When Sr4SnPbS6 in C2 is calculated with PBEsol, the energy at which optical absorption first reaches 10 per micrometre is 2.364 eV, the spectral reflectance at 589 nm is 30.47 %, the n at 589 nm is 3.463, the extinction coefficient at 589 nm is 0.040, the n at 193 nm is 1.696 and the extinction coefficient at 193 nm is 1.613. We ran GW (G₀W₀@HSE06) on GeO4Ti in C2/m and found that its energy at which optical absorption first reaches 10 per micrometre is 5.589 eV, its spectral reflectance at 589 nm is 11.85 %, its n at 589 nm is 2.050, its extinction coefficient at 589 nm is 0.000, its n at 193 nm is 2.549 and its extinction coefficient at 193 nm is 0.974.